Calculated properties

Within r2SCAN+rVV10, a film of rhombohedral Bi2Te2Se(0001) on tetragonal TeO2(110) is found to have a work of separation W_sep of 0.176 J m⁻², a shortest film–substrate distance of 3.47 Å and an interface dipole of -0.127 eV.